Ag1 Al1 S1 Se1 (Cc) | a thermal average over PBEsol's bands (fitted to HSE06's, with spin-orbit coupling) | holes' conductivity mass on HSE06's bands: 1.276 mₑ